Computed values

1. KHC5O4S2 (P21/c, no. 14): r2SCAN+rVV10 K 3p orbital occupancy per atom 6.0, K 3p-band center vs. VBM (occupied states) -13.17 eV, H 1s orbital occupancy per atom 0.4, H 1s-band center vs. VBM (occupied states) -10.58 eV, C 2p orbital occupancy per atom 2.1, C 2p-band center vs. VBM (occupied states) -6.65 eV
2. LaPd5Ge2 (Immm, no. 71): r2SCAN spectral extent of optical hyperbolicity 0.00 eV, average interband contribution to Im(ε) in the 800–2500 nm range 39